Calculations on the (10-10) surface of Ta5Ge3B in P63/mcm with RPBE yield a hydrogen adsorption energy calculated with the RPBE functional of -0.857 eV, a CO adsorption energy using the revised PBE functional of Hammer, Hansen and Nørskov of -1.47 eV and a H adsorption energy minus CO adsorption energy (RPBE) of 0.61 eV. Calculations on MoV<sub>2</sub>C<sub>2</sub> in R-3m, no. 166 (at the lattice parameters of ZrV<sub>2</sub>C<sub>2</sub>) with DFT-HSE06 yield a lowest optical-branch frequency at the BZ center (negative for an imaginary mode) of 146.1 cm-1.